tetragonal CoPt (001)/cubic gallium antimonide (100) by r2SCAN+rVV10 with HSE06 band edges (remark: this method failed a lab check: a barrier's change between two metals on one substrate) -> electron barrier 0.641 eV, hole barrier -0.0268 eV